- Sn3GeO8 (space group Pmmm): r²SCAN cell volume V 137.7 Å³, number of formula units Z 1, volume per atom 11.47 Å³
- CdZn3Se2Te2 (space group R3m): N12 cell volume V (hexagonal axes) 643.6 Å³, number of formula units Z 3
- Tb2O(SeO3)2 (space group P42/ncm): r²SCAN cell volume V 586.5 Å³, number of formula units Z 4
- skutterudite LaOs4Sb12: vdW-DF-cx cell volume V 812.9 Å³, number of formula units Z 2